- tetragonal Co2RbAs2 (space group I4/mmm): r²SCAN Drude plasma energy ħΩ_p 3.09 eV, RMS Fermi velocity 4.58 ×10⁵ m/s, electrical resistivity times electron MFP 24.3 ×10⁻¹⁶ Ω m², ωp,min 1.30 eV, plasma frequency along the direction where it is highest 3.66 eV, resistivity × MFP along the best axis 17.2 ×10⁻¹⁶ Ω m²